DFT results

compound; symmetry; theory; result
cesium aluminum thorium selenide Cs23AlTh12Se36; Cm, monoclinic; HSEsol; "cell volume 5301 Å³; number of formula units Z 2"
L12 ZrRh3; -; GGA-PBEsol; "unit-cell volume 59.56 Å³; number of formula units Z 1; volume per atom 14.89 Å³"
vanadium molybdenum germanide VMo5Ge2; P-4m2, tetragonal; MS-B86bl; "volume of the unit cell 117.6 Å³; number of formula units Z 1"
barium tin sulfide BaSnS2; R-3, rhombohedral; HSE06; "volume of the unit cell (hexagonal axes) 2341 Å³; number of atoms in the cell 72"
ordered Ta0.5Nb0.5C; P-6m2, hexagonal; r²SCAN; "cell volume V 46.20 Å³; number of atoms in the cell 4"
CI4; I-42m; LDA; "cell volume 326.7 Å³; number of atoms in the cell 10"
ErOs2; Fd-3m; GGA-PBEsol; cell volume V (Z = 8) 414.7 Å³
tantalum vanadium iron antimonide TaVFe2Sb2; Pm, monoclinic; r²SCAN; unit-cell volume (24 atoms) 402.0 Å³
B8NAs4Sb3; P3m1, trigonal; PET-OMat-S (machine-learned potential); volume of the conventional unit cell (Z = 1) 236.4 Å³
YThW2N6; I-42m; r²SCAN; "unit cell volume (20 atoms) 242.6 Å³; volume per atom 12.13 Å³"
copper niobium oxide CuNbO3; R3c, rhombohedral; r²SCAN; unit cell volume (hexagonal axes, Z = 6) 332.7 Å³
VBC; P-6m2, hexagonal; PET-OMat-S (machine-learned potential); "conventional cell volume (3 atoms) 23.20 Å³; volume per atom 7.733 Å³"
Sn3SiSeO7; C2, monoclinic; MACE-MPA-0 (machine-learned potential); unit cell volume (Z = 2) 349.7 Å³
titanium platinum oxide TiPtO4; Immm, orthorhombic; SevenNet-l3i5 (machine-learned potential); unit cell volume (Z = 8) 534.9 Å³
AlW3Te6; Imm2; r²SCAN+rVV10; conventional cell volume (Z = 8) 2026 Å³
CsFeSi2O6; Fdd2, orthorhombic; GGA-PBE; "unit cell volume 1472 Å³; number of atoms in the cell 80"